{"formula": "aluminum orthovanadate", "sg": "Cmcm, no. 63", "xc": "HSE06", "computed band gap [eV]": 4.75}